Computed values

| formula | symmetry | method | remark | enthalpy of mixing ΔH_mix from the F-43m end members ZnTe and HgTe [meV per atom] |
|---|---|---|---|---|
| ZnHgTe2 | P-4m2 | HSEsol | doubtful: it includes the strain energy of another functional's geometry | 13.08 |